Simulation summary

Q: What does HSE06 give for monoclinic K2PbHgI4 in C2/m?
A: The calculated bandgap energy is 3.1 eV.